Computed values

formula; symmetry; case; functional; remark; result
antimony selenide; C2/m; iron-for-antimony substitution (Fe_Sb), most favourable growth environment for this defect, position 4i, (x, y, z) = (0.3, 0, 0.86); r²SCAN+rVV10 with HSE06 band edges; -; "formation energy in the +3 charge state with the Fermi level at the valence band maximum 0.57 eV; formation energy in the +2 charge state with the Fermi level at the valence band maximum 0.43 eV; formation energy in the +1 charge state with the Fermi level at the valence band maximum 0.49 eV; formation energy in the 0 charge state with the Fermi level at the valence band maximum 0.11 eV; formation energy in the -1 charge state with the Fermi level at the valence band maximum 0.61 eV"
kesterite AgCuZnSnSe4; -; zinc-on-copper antisite defect (Zn_Cu), in the growth regime where the defect forms most readily; r²SCAN+rVV10 with HSE06 band edges; -; "formation energy in the +1 charge state with the Fermi level at the valence band maximum -0.14 eV; formation energy in the 0 charge state with the Fermi level at the valence band maximum 0.64 eV"
pyrite platinum diphosphide; -; oxygen-for-phosphorus substitution (O_P), in the growth regime where the defect forms most readily; r²SCAN with HSE06 band edges; further charges may be stable; "formation energy in the +1 charge state with the Fermi level at the valence band maximum 1.07 eV; formation energy in the 0 charge state with the Fermi level at the valence band maximum 1.94 eV; formation energy in the -1 charge state with the Fermi level at the valence band maximum 3.08 eV; formation energy in the -3 charge state with the Fermi level at the valence band maximum 6.48 eV"
Ag2InAlTe4; I-4; fluorine-for-tellurium substitution (F_Te), in the growth regime where the defect forms most readily; r²SCAN+rVV10 with HSE06 band edges; further charges may be stable; "formation energy in the +1 charge state with the Fermi level at the valence band maximum 1.60 eV; formation energy in the 0 charge state with the Fermi level at the valence band maximum 2.36 eV; formation energy in the -1 charge state with the Fermi level at the valence band maximum 2.95 eV"
CaSi(BO3)2; R-3; nitrogen-for-oxygen substitution (N_O), in the growth regime where the defect forms most readily; r²SCAN with HSE06 band edges; -; "formation energy in the +1 charge state with the Fermi level at the valence band maximum 1.25 eV; formation energy in the 0 charge state with the Fermi level at the valence band maximum 2.68 eV; formation energy in the -1 charge state with the Fermi level at the valence band maximum 6.22 eV"
ZnAl10O16; R3m; holmium-for-zinc substitution (Ho_Zn), in the growth regime where the defect forms most readily; r²SCAN with HSE06 band edges; further charges may be stable; formation energy in the +1 charge state with the Fermi level at the valence band maximum -1.88 eV
Sr6SeS5; C2/m; strontium vacancy (V_Sr), Wyckoff 8j, (x, y, z) = (0.25, 0.33, 0.75), defect E_f minimized over growth conditions; r²SCAN+rVV10 with HSE06 band edges; -; "formation energy in the +4 charge state with the Fermi level at the valence band maximum 1.82 eV; formation energy in the +3 charge state with the Fermi level at the valence band maximum 1.81 eV; formation energy in the +2 charge state with the Fermi level at the valence band maximum 1.73 eV; formation energy in the +1 charge state with the Fermi level at the valence band maximum 2.68 eV; formation energy in the 0 charge state with the Fermi level at the valence band maximum 3.52 eV; formation energy in the -1 charge state with the Fermi level at the valence band maximum 3.66 eV"
magnesium orthosilicate; Cmc21; magnesium vacancy (V_Mg), 4a site at x = 0, y = 0.36, z = 0.17, growth conditions giving the lowest defect formation energy; r²SCAN with HSE06 band edges; -; "formation energy in the +2 charge state with the Fermi level at the valence band maximum 1.79 eV; formation energy in the -1 charge state with the Fermi level at the valence band maximum 3.95 eV; formation energy in the -2 charge state with the Fermi level at the valence band maximum 5.97 eV"